First-principles data

Formula; Symmetry; Theory; Result
AlMnSm₃S₇; P6₃; DFT (r2SCAN); average on-site plus induced spin moment μ_s per Mn 4.92 μB
chromium antimony triselenide; Pnma; r2SCAN+rVV10; average on-site plus induced spin moment μ_s per Cr 3 μB
GdFe(CN)6·4H2O; Cmcm; r2SCAN+rVV10; "average on-site plus induced spin moment μ_s per Gd 7 μB; average on-site plus induced spin moment μ_s per Fe 1 μB"
MnTlF₄; C2/c; r2SCAN+U; average on-site plus induced spin moment μ_s per Mn 4 μB
Ba2GdPaO6; Fm-3m; DFT (r2SCAN); average on-site plus induced spin moment μ_s per Gd 7 μB
GaFe₂BiO₆; C2/c; DFT (r2SCAN); average on-site plus induced spin moment μ_s per Fe 4.77 μB
FeCoF₄; Pnc2; r2SCAN+U; "average on-site plus induced spin moment μ_s per Co 3 μB; average on-site plus induced spin moment μ_s per Fe 4 μB"
K2MnI2Cl2; C2/m; r2SCAN+U+rVV10; average on-site plus induced spin moment μ_s per Mn 5 μB
SrVO(PO4); C2/c; r2SCAN+U; average on-site plus induced spin moment μ_s per V 2 μB
CsAgRuCl6; C2; r2SCAN+rVV10; average on-site plus induced spin moment μ_s per Ru 2 μB
Sn₄VHf; I4/mcm; DFT (r2SCAN); average on-site plus induced spin moment μ_s per V 0.96 μB
FeMg₅O₆; C2/m; r2SCAN+U; average on-site plus induced spin moment μ_s per Fe 4 μB
CoFeAlO4; P41; DFT (r2SCAN); "average on-site plus induced spin moment μ_s per Co 2.77 μB; average on-site plus induced spin moment μ_s per Fe 4.77 μB"
NbTl₂Br₆; P2₁/c; r2SCAN+rVV10; average on-site plus induced spin moment μ_s per Nb 1 μB
Cu2CoGeSe4; I-4; DFT (r2SCAN); average on-site plus induced spin moment μ_s per Co 2.9 μB
PtRb₂CsO₄; Immm; DFT (r2SCAN); average on-site plus induced spin moment μ_s per Pt 3 μB
CrBiAsO₆; C2; r2SCAN+U; average on-site plus induced spin moment μ_s per Cr 2 μB
PdLaF₆; P1̄; DFT (r2SCAN); average on-site plus induced spin moment μ_s per Pd 1 μB
TlCrS₂O₈; C2/m; r2SCAN+U; average on-site plus induced spin moment μ_s per Cr 3 μB
TiFeBi₂O₆; P1; r2SCAN+U; average on-site plus induced spin moment μ_s per Fe 4 μB
MnK₂H₅; P4/mmm; DFT (r2SCAN); average on-site plus induced spin moment μ_s per Mn 3.74 μB
MnZnF₆; P3̄1c; r2SCAN+U; average on-site plus induced spin moment μ_s per Mn 3 μB
CoFe₃La₂Si₄; P4̄m2; DFT (r2SCAN); average on-site plus induced spin moment μ_s per Co 1.01 μB
VZrO₄; C2/m; r2SCAN+U; average on-site plus induced spin moment μ_s per V 1 μB
VSn₂Sr₃O₉; C2/m; r2SCAN+U; average on-site plus induced spin moment μ_s per V 1 μB
V₂SrF₆; P3̄1m; r2SCAN+U; average on-site plus induced spin moment μ_s per V 3 μB
CrHgBr₃; R3̄; r2SCAN+U+rVV10; average on-site plus induced spin moment μ_s per Cr 3 μB
Bi4MnSe7; Cm; r2SCAN+rVV10; average on-site plus induced spin moment μ_s per Mn 5 μB
Li₂MnVP₄O₁₄; P1; r2SCAN+U; "average on-site plus induced spin moment μ_s per Mn 4 μB; average on-site plus induced spin moment μ_s per V 2 μB"
cubic perovskite potassium trifluoromanganate; Pm3̄m; r2SCAN+U; average on-site plus induced spin moment μ_s per Mn 5 μB
CrGaTe₃; Pnma; r2SCAN+rVV10; average on-site plus induced spin moment μ_s per Cr 3 μB
CsCoInF6; Imma; r2SCAN+U; average on-site plus induced spin moment μ_s per Co 3 μB